First-principles data

* hexagonal WSi$_2$ (P6$_2$22): PET-OMat-S (machine-learned potential) cell volume V (9 atoms) 122.6 Å³